Calculated properties

DFT (r2SCAN) predicts that GaIn3CsAs2 (space group Imm2) has a unit cell volume (Z = 2) of 444.6 Å³.
DFT (r2SCAN) gives Zn2RbP3O10 (space group C2/c) a unit cell volume (Z = 4) of 984.3 Å³.
DFT (r2SCAN) gives Sr4N2IF (space group R-3m) a unit cell volume (hexagonal axes) of 546.5 Å³, a number of atoms in the cell of 24 and a volume per atom of 22.77 Å³.
DFT (PBEsol) gives zinc-blende ZnSe (space group F-43m) a unit cell volume of 178.4 Å³ and a number of formula units Z of 4.
DFT (PBEsol) gives CrLiS2 (space group C2/m) a unit cell volume (8 atoms) of 119.3 Å³ and a volume per atom of 14.91 Å³.
MACE-MPA-0 (machine-learned potential) gives Ti4CN3 (space group Pmmm) a unit cell volume (8 atoms) of 77.11 Å³.
PET-OMat-S (machine-learned potential) predicts that cobalt metal (space group I4/mmm) has a unit cell volume (2 atoms) of 22.03 Å³ and a volume per atom of 11.02 Å³.
DFT (PBEsol) predicts that FeScO3 (space group R3m) has a unit cell volume (hexagonal axes) of 160.0 Å³ and a number of atoms in the cell of 15.
DFT (r2SCAN) predicts that ErZnGa (space group P63/mmc) has a unit cell volume (6 atoms) of 116.3 Å³.
r2SCAN+rVV10 gives Bi2AsTe (space group R-3m) a unit cell volume (hexagonal axes) of 354.0 Å³ and a number of formula units Z of 3.
SevenNet-l3i5 (machine-learned potential) predicts that SnZrPb2O6 (space group Pm) has a unit cell volume (10 atoms) of 148.1 Å³.
hybrid DFT (HSE06) predicts that GaPtZrLi (space group F-43m) has a unit cell volume (Z = 4) of 249.9 Å³.
DFT (r2SCAN) predicts that Sn2CuMgLa (space group I-4m2) has a unit cell volume (Z = 2) of 240.8 Å³.
r2SCAN+rVV10 gives SiB6CP6 (space group R3m) a unit cell volume (hexagonal axes) of 483.0 Å³, a number of atoms in the cell of 42 and a volume per atom of 11.50 Å³.
r2SCAN+rVV10 predicts that Cs2Cd3Te4 (space group Ibam) has a unit cell volume (36 atoms) of 1365 Å³ and a volume per atom of 37.93 Å³.
PET-OMat-S (machine-learned potential) gives Pd2FeCrP2 (space group P-62m) a unit cell volume of 247.7 Å³ and a number of formula units Z of 3.
DFT (r2SCAN) predicts that LaNi2SnSb (space group P4/nmm) has a unit cell volume of 200.8 Å³ and a number of atoms in the cell of 10.
DFT (PBEsol) gives ZnCdMgO3 (space group P21/m) a unit cell volume (Z = 2) of 128.2 Å³.
DFT (r2SCAN) gives Al4Ba7Ge9 (space group Fmm2) a unit cell volume (80 atoms) of 2331 Å³ and a volume per atom of 29.14 Å³.
DFT (PBEsol) gives MgOF (space group C2/m) a unit cell volume (12 atoms) of 118.9 Å³ and a volume per atom of 9.911 Å³.
PET-MAD-S 1.6 (machine-learned potential) predicts that BiHg3I3 (space group Pm) has a unit cell volume of 278.8 Å³ and a number of atoms in the cell of 7.
MACE-MPA-0 (machine-learned potential) predicts that Al3Ga2InN6 (space group Pm) has a unit cell volume of 141.2 Å³ and a number of formula units Z of 1.
AM05 predicts that Ga2ZnLa (space group R-3m) has a unit cell volume (hexagonal axes) of 252.4 Å³ and a number of formula units Z of 3.
r2SCAN+rVV10 gives Mn2CrSbS6 (space group I212121) a unit cell volume of 1610 Å³ and a number of atoms in the cell of 80.